Computed values

We ran rVV10 on VTiMoS6 (P3m1) and found that its unit cell volume (9 atoms) is 167.2 Å³.